Q: What does GGA-PBE give for Ta6Ni16Ge7 (Fm-3m)?
A: The net magnetic moment is 0.00 μB/formula unit.

Task: estimate the r2SCAN+U result for MoAl₂Ba₃O₈ (P3̄m1).
Answer: net magnetic moment 0.00 μB/formula unit

Q: What does r²SCAN give for scandium monoantimonide (P6₃/mmc)?
A: The net magnetic moment is 0.00 μB/formula unit.

Task: estimate the GGA-PBEsol result for Pd₆CoFe (P4/mmm).
Answer: net magnetic moment 7.17 μB/formula unit

Task: estimate the r²SCAN result for SnTi₃Ho (Pmma) (remark: 4f moments left out; the magnetic order is undecided).
Answer: net magnetic moment 0.36 μB/formula unit

Task: estimate the r2SCAN+U result for TiVO4 (P21) (remark: the magnetic order is undecided).
Answer: net magnetic moment 1.00 μB/formula unit

Task: estimate the LDA result for Al₃Mn₂Y (P6/mmm) (remark: another spin order may be lower).
Answer: net magnetic moment 4.25 μB/formula unit

Task: estimate the r²SCAN result for SnLa₂Sr (P4/mmm).
Answer: net magnetic moment 1.37 μB/formula unit

Q: What does r²SCAN give for GaCo₂Sc (Fm3̄m)?
A: The net magnetic moment is 0.00 μB/formula unit.

Task: estimate the r2SCAN+rVV10 result for Sc3Bi2Te (P-62m).
Answer: net magnetic moment 0.00 μB/formula unit

Task: estimate the r2SCAN+rVV10 result for Ag2TiTeO6 (R3).
Answer: net magnetic moment 0.00 μB/formula unit

Task: estimate the r²SCAN result for Ir₂NiCo (I4̄m2).
Answer: net magnetic moment 0.00 μB/formula unit

Task: estimate the r2SCAN+D4 result for dihafnium selenide (P6₃/mmc).
Answer: net magnetic moment 0.00 μB/formula unit

Task: estimate the r2SCAN+rVV10 result for VPSe3 (R-3).
Answer: net magnetic moment 0.00 μB/formula unit

Q: What does r²SCAN give for Bi₄Ni₃Pr₃ (I4̄3d) (remark: 4f moments left out)?
A: The net magnetic moment is 0.00 μB/formula unit.

Task: estimate the r2SCAN+U result for Ni₁₀O₁₁ (C2/m).
Answer: net magnetic moment 0.00 μB/formula unit

Task: estimate the r2SCAN+rVV10 result for wurtzite-stannite CdCu₂SiS₄.
Answer: net magnetic moment 0.00 μB/formula unit

Q: What does rMS-RPBEl give for NiMnSe₃ (R3̄)?
A: The net magnetic moment is 2.32 μB/formula unit.

Q: What does r²SCAN give for thallic chloride (Fddd)?
A: The net magnetic moment is 0.00 μB/formula unit.

Task: estimate the r2SCAN+U+rVV10 result for Ti2O3 (Immm).
Answer: net magnetic moment 0.00 μB/formula unit

Task: estimate the PBEsol+SOC result for Pd₃Fe₅Mn₂ (P2/m) (remark: doubtful; another spin order may be lower).
Answer: net magnetic moment 9.22 μB/formula unit

Task: estimate the r²SCAN result for CuRuZr₂ (Fm3̄m).
Answer: net magnetic moment 0.00 μB/formula unit

Task: estimate the r²SCAN result for Ge₂TaO₆ (P3̄1m).
Answer: net magnetic moment 0.00 μB/formula unit

Task: estimate the r2SCAN+D4 result for AlSe₆Br₃ (P1̄).
Answer: net magnetic moment 0.00 μB/formula unit